r2SCAN gives BaMg4Ga2 intermetallic (Cmmm) a plasma energy ħω_p of 4.84 eV, a √⟨v_F²⟩ of 6.88 ×10⁵ m/s, a resistivity–mean free path product (ρλ) of 15.4 ×10⁻¹⁶ Ω m², a lowest plasma frequency ωp of 4.70 eV, a highest plasma frequency ωp in any direction of 5.03 eV and a resistivity scaling figure of merit ρλ for the best axis of 15.0 ×10⁻¹⁶ Ω m². r2SCAN predicts that CaZn2Ga6 intermetallic (P4/mmm) has a plasma energy ħω_p of 7.15 eV, a √⟨v_F²⟩ of 9.23 ×10⁵ m/s, a resistivity–mean free path product (ρλ) of 9.53 ×10⁻¹⁶ Ω m², a lowest plasma frequency ωp of 5.11 eV, a highest plasma frequency ωp in any direction of 7.98 eV and a resistivity scaling figure of merit ρλ for the best axis of 7.86 ×10⁻¹⁶ Ω m². r2SCAN predicts that CrFSb2 (I4/mmm) has a plasma energy ħω_p of 3.48 eV, a √⟨v_F²⟩ of 6.20 ×10⁵ m/s, a resistivity–mean free path product (ρλ) of 26.7 ×10⁻¹⁶ Ω m², a lowest plasma frequency ωp of 2.78 eV, a highest plasma frequency ωp in any direction of 3.78 eV and a resistivity scaling figure of merit ρλ for the best axis of 23.4 ×10⁻¹⁶ Ω m². r2SCAN gives Co2NiAl3 intermetallic (P4/mmm) a plasma energy ħω_p of 4.48 eV, a √⟨v_F²⟩ of 5.34 ×10⁵ m/s, a resistivity–mean free path product (ρλ) of 14.0 ×10⁻¹⁶ Ω m², a lowest plasma frequency ωp of 4.48 eV, a highest plasma frequency ωp in any direction of 4.49 eV and a resistivity scaling figure of merit ρλ for the best axis of 13.9 ×10⁻¹⁶ Ω m². r2SCAN gives NbSn3 intermetallic (Imm2) a plasma energy ħω_p of 4.61 eV, a √⟨v_F²⟩ of 6.96 ×10⁵ m/s, a resistivity–mean free path product (ρλ) of 17.0 ×10⁻¹⁶ Ω m², a lowest plasma frequency ωp of 3.38 eV, a highest plasma frequency ωp in any direction of 5.31 eV and a resistivity scaling figure of merit ρλ for the best axis of 10.9 ×10⁻¹⁶ Ω m². r2SCAN predicts that HfPd5Sb (P4/mmm) has a plasma energy ħω_p of 2.55 eV, a √⟨v_F²⟩ of 3.73 ×10⁵ m/s, a resistivity–mean free path product (ρλ) of 31.2 ×10⁻¹⁶ Ω m², a lowest plasma frequency ωp of 2.18 eV, a highest plasma frequency ωp in any direction of 2.72 eV and a resistivity scaling figure of merit ρλ for the best axis of 26.1 ×10⁻¹⁶ Ω m². r2SCAN predicts that nickel indium telluride (Ni3InTe2) (I4/mmm) has a plasma energy ħω_p of 4.20 eV, a √⟨v_F²⟩ of 5.42 ×10⁵ m/s, a resistivity–mean free path product (ρλ) of 16.1 ×10⁻¹⁶ Ω m², a lowest plasma frequency ωp of 2.94 eV, a highest plasma frequency ωp in any direction of 4.70 eV and a resistivity scaling figure of merit ρλ for the best axis of 12.8 ×10⁻¹⁶ Ω m². r²SCAN+U gives Sr2CuRuO6 (I4/m) a plasma energy ħω_p of 1.46 eV, a √⟨v_F²⟩ of 1.43 ×10⁵ m/s, a resistivity–mean free path product (ρλ) of 36.1 ×10⁻¹⁶ Ω m², a lowest plasma frequency ωp of 1.29 eV, a highest plasma frequency ωp in any direction of 1.53 eV and a resistivity scaling figure of merit ρλ for the best axis of 34.8 ×10⁻¹⁶ Ω m².